| compound | space group | system | functional | result |
|---|---|---|---|---|
| trigonal PbSn2Se2Te | P3m1 | - | PET-OMAD-S (machine-learned potential) | K_0 47 GPa |
| Sr3Cr2O8 | P1 | - | r2SCAN+U | calculated smallest direct gap 0.56 eV |
| monoclinic Hf2Ta4Ga3C3 | C2/c | - | DFT-r2SCAN | V_zz at the Hf nucleus 5.37 ×10²¹ V/m²; EFG asymmetry (Hf) 0.47; size of the Hf NMR quadrupolar coupling C_Q 438 MHz; frequency of the uppermost Hf NQR line 91.6 MHz |
| Cd2GeSiP4 | I-4 | (110) surface, ending in P over CdSi, from the bulk band edges | DFT-HSE06 | valence band maximum below the vacuum level 5.7 eV |
| B8 BaO | - | +2% biaxial strain parallel to (10-10), zero out-of-plane strain | PET-OMAD-S+D3(BJ) (machine-learned potential) | wavenumber of the lowest-lying optical phonon at the Brillouin zone centre (negative if imaginary) 78.23 cm^-1 |
| CsRb2Br3 | P-3m1 | - | r2SCAN+rVV10 | splitting of the top two valence bands 0.00 eV |
| orthorhombic CsSnPS4 | Pnma | - | r2SCAN+rVV10 | calculated E_g^dir (with SOC) 2.14 eV |
| tetragonal KMnF2Cl2 | P4/mmm | - | MACE-MPA-0 (machine-learned potential) | volume 22 Å^3/atom |